* Pb2STe (C2/m): PET-OMat-S (machine-learned potential) conventional cell volume 748.3 Å³, number of formula units Z 6, volume per atom 31.18 Å³
* Al6Ga2PAs7 (Cm): revPBE unit cell volume 759.4 Å³, number of formula units Z 2
* Sc2InN (R-3m): r²SCAN+D3(BJ)-ATM unit-cell volume (hexagonal axes) 203.1 Å³, number of formula units Z 3
* luzonite-type In0.75Ga0.25As (P-43m): CHGNet 0.3.0 (machine-learned potential) volume of the unit cell 224.4 Å³, number of atoms in the cell 8